{"formula": "As₄CuRh₃Sr₂", "sg": "P4̄m2, No. 115", "xc": "r2SCAN", "ΔE_f [eV per atom]": -0.76}
{"formula": "CuZn (110) coating on hafnium disilicide (101) (C49 structure)", "xc": "r²SCAN+rVV10", "work of interfacial separation per unit area [J/m^2]": 2.39, "work of adhesion (lesser of the work of separation and twice the metal surface energy) [J/m^2]": 2.39, "Young's contact angle [°]": 61, "equilibrium interface separation d_eq [Å]": 1.77}
{"formula": "CuGa₂V", "sg": "P4/mmm, No. 123", "xc": "LDA", "mean density of states in a window of roughly ±0.4 eV centred on E_F [states/eV per atom]": 0.456}
{"formula": "AsAuSe", "sg": "Pca2₁, No. 29", "case": "at 600 K", "xc": "r²SCAN+rVV10", "upper cut-off frequency enclosing 50% of the integrated spectral thermal conductivity κ(ω) for 100 nm grains [cm-1]": 43, "upper cut-off frequency enclosing 90% of the integrated spectral thermal conductivity κ(ω) for 100 nm grains [cm-1]": 87}
{"formula": "ruthenium dioxide (101) (P4₂/mnm)/MgB₉N (101̄1) (R3̄m) Schottky contact", "xc": "r²SCAN+rVV10 with HSE06 band edges", "remark": "this method failed a lab check: a barrier's change between two metals on one substrate", "φ_Bn [eV]": 1.66, "φ_Bp [eV]": 0.694}
{"formula": "Sc3Hf2Zr", "sg": "P21/m", "xc": "r2SCAN", "mean Bader effective charge Q_B of Sc [e]": 1.04, "mean Bader effective charge Q_B of Hf [e]": -1.29, "mean Bader effective charge Q_B of Zr [e]": -0.56}
{"formula": "CuMoTiV", "sg": "F4̄3m, No. 216", "xc": "SG4", "computed band gap [eV]": 0.00}
{"formula": "SiYZn₃", "sg": "I4mm, No. 107", "xc": "r2SCAN", "energy below which phonons contribute half of the electrical resistivity at 77 K [meV]": 13}